DFT results

When Rb3K2SrBr6 (C2/m) is calculated with r²SCAN+rVV10, the energy above hull is 67 meV/atom, the cohesive energy is 3.16 eV/atom, the states at Fermi level is 0.21 per eV per atom, the unenhanced Sommerfeld coefficient is 5.9 mJ/(mol K²) and the density is 3.20 g/cm³.
When Ta2CoB2 (Immm) is calculated with r2SCAN, the energy above hull is 29 meV/atom, the cohesive energy is 7.30 eV/atom, the states at Fermi level is 0.38 per eV per atom, the unenhanced Sommerfeld coefficient is 4.55 mJ/(mol K²), the density is 13.43 g/cm³ and the formation energy with spin-orbit coupling is -0.695 eV/atom.